Simulation summary

BaCu(CO3)F2 (P63/m); r2SCAN; constant-volume heat capacity at 50 K: 35.2 J/(mol K); constant-volume heat capacity at 100 K: 80.0 J/(mol K); constant-volume heat capacity at 200 K: 124.8 J/(mol K); constant-volume heat capacity at 298 K: 146.4 J/(mol K); constant-volume heat capacity at 600 K: 176.0 J/(mol K); constant-volume heat capacity at 1000 K: 189.6 J/(mol K)
Ir2 Mg2 Zn3 (C2/m); r2SCAN; ΔE_hull: 53 meV per atom; cohesive energy: 3.47 eV/atom; DOS(E_F): 0.23 per eV per atom; γ_band: 3.85 mJ/(mol K²); density ρ: 10.18 g/cc; energy of formation including the spin-orbit interaction: -0.304 eV/atom
HfVSi (P4/nmm); r2SCAN; ΔE_hull: 0.0 meV per atom; cohesive energy: 6.02 eV/atom; DOS(E_F): 0.39 per eV per atom; γ_band: 2.76 mJ/(mol K²); density ρ: 9.00 g/cc; energy of formation including the spin-orbit interaction: -0.785 eV/atom
B7 Fe1 Nb3 (Cmcm); r2SCAN; ΔE_hull: 22 meV per atom; cohesive energy: 6.77 eV/atom; DOS(E_F): 0.24 per eV per atom; γ_band: 6.4 mJ/(mol K²); density ρ: 6.85 g/cc
Ca3 Cu1 Ga3 Ge2 (P-62m); r2SCAN; ΔE_hull: 48 meV per atom; cohesive energy: 3.48 eV/atom; DOS(E_F): 0.19 per eV per atom; γ_band: 4.05 mJ/(mol K²); density ρ: 4.93 g/cc
Pt2 Sr2 Zn15 (R-3m); r2SCAN; ΔE_hull: 67 meV per atom; cohesive energy: 2.26 eV/atom; DOS(E_F): 0.26 per eV per atom; γ_band: 11.4 mJ/(mol K²); density ρ: 8.20 g/cc; energy of formation including the spin-orbit interaction: -0.300 eV/atom
Ag2 Nb4 O11 (Cc); r2SCAN; constant-volume heat capacity at 50 K: 75 J/(mol K); constant-volume heat capacity at 100 K: 158 J/(mol K); constant-volume heat capacity at 200 K: 270 J/(mol K); constant-volume heat capacity at 298 K: 332 J/(mol K); constant-volume heat capacity at 600 K: 394 J/(mol K); constant-volume heat capacity at 1000 K: 413 J/(mol K)
Fe1 Ir3 Ru2 (P21/m); r2SCAN; ΔE_hull: 77 meV per atom; cohesive energy: 6.46 eV/atom; DOS(E_F): 0.94 per eV per atom; γ_band: 13.32 mJ/(mol K²); density ρ: 16.91 g/cc; energy of formation including the spin-orbit interaction: -0.031 eV/atom
Cu1 Sn1 Sr1 (P-6m2); r2SCAN; ΔE_hull: 83 meV per atom; cohesive energy: 3.43 eV/atom; DOS(E_F): 0.41 per eV per atom; γ_band: 2.91 mJ/(mol K²); density ρ: 5.68 g/cc; energy of formation including the spin-orbit interaction: -0.449 eV/atom
amorphous Fe79B14Co7; r2SCAN (remark: a learned potential made the glass; some cells are partly ordered); vibrational entropy at room temperature: 3.19 k_B per atom; zero-point energy per atom: 45.0 meV per atom
Au1 Sc2 Zn3 (Pmm2); r2SCAN; ΔE_hull: 13 meV per atom; cohesive energy: 3.17 eV/atom; DOS(E_F): 0.50 per eV per atom; γ_band: 7.14 mJ/(mol K²); density ρ: 7.61 g/cc; energy of formation including the spin-orbit interaction: -0.541 eV/atom
Ga1 In1 S2 (R3m); PBEsol; standard entropy at 298.15 K: 152.56 J/(mol K)
Co3 Ni3 Ru1 (R3m); PBEsol+DMFT; electronic heat capacity coefficient: 93.94 mJ/(mol K²)
Ag1 Fe1 Ni6 (P4/mmm); r2SCAN; ΔE_hull: 134 meV per atom; cohesive energy: 4.36 eV/atom; DOS(E_F): 0.76 per eV per atom; γ_band: 14.40 mJ/(mol K²); density ρ: 9.33 g/cc
LaYMgZn (P4mm); r2SCAN; ΔE_hull: 24 meV per atom; cohesive energy: 3.04 eV/atom; DOS(E_F): 0.93 per eV per atom; γ_band: 8.80 mJ/(mol K²); density ρ: 4.88 g/cc
Cu6 Fe1 Pd12 (R-3); r2SCAN; ΔE_hull: 31 meV per atom; cohesive energy: 4.16 eV/atom; DOS(E_F): 0.59 per eV per atom; γ_band: 26.2 mJ/(mol K²); density ρ: 10.83 g/cc